DFT results

| Crystal | Space group | Theory | ΔH_f [eV/atom] |
|---|---|---|---|
| Cs2InGaF6 | R3 | DFT-r2SCAN | -2.77 |
| Sr3Er2UAs6 | C2/m | r2SCAN+rVV10 | -1.44 |
| CeCuSbH | P3m1 | DFT-r2SCAN | -0.82 |
| La3Sn | Pm-3m | DFT-r2SCAN | -0.56 |